First-principles data

Calculations on Fm-3m LaSb(100) on P63/mmc Nb2GaC(10-10) with r²SCAN+rVV10 yield a W_sep of 1.21 J/m2, a smallest cross-interface atomic separation of 2.62 angstrom and a work function of the film minus that of the substrate of -0.312 eV. Calculations on a BiOCl(001)/PdS2(001) stack with r²SCAN+rVV10 yield a W_sep of 0.377 J/m2, a smallest cross-interface atomic separation of 3.30 angstrom and an interfacial dipole of 0.0819 eV. With r²SCAN+rVV10, we obtain for a RuB2(100)/Y2SiO5(11-1) stack (remark: this method failed a lab check: work of separation) a W_sep of 1.30 J/m2. With r²SCAN+rVV10, we obtain for CuAu(101) on TiSi2(111) (C49 structure) a W_sep of 2.30 J/m2, a metal–substrate work of adhesion Wa (not exceeding 2σ_metal) of 2.30 J/m2, a contact angle θ of 51 ° and an interface spacing of 1.69 angstrom. With r²SCAN+rVV10, we obtain for a BiOI(001)/CdTe(100) stack a W_sep of 0.19 J/m2 and a smallest cross-interface atomic separation of 3.47 angstrom. With r²SCAN+rVV10, we obtain for Os(0001) on Ni2Si(100) (Co2Si structure) a W_sep of 4.37 J/m2, a metal–substrate work of adhesion Wa (not exceeding 2σ_metal) of 4.37 J/m2, a contact angle θ of 79 ° and an interface spacing of 1.92 angstrom. Calculations on a LiBr(100)/Si(100) stack, lattice match 2 with r²SCAN+rVV10 yield a W_sep of 0.368 J/m2, a smallest cross-interface atomic separation of 2.49 angstrom and an interfacial dipole of -1.04 eV. Calculations on a GaF3(0001)/hexagonal MoTe2(0001) stack with r²SCAN+rVV10 yield a W_sep of 0.180 J/m2, a smallest cross-interface atomic separation of 3.06 angstrom and an interfacial dipole of 0.680 eV.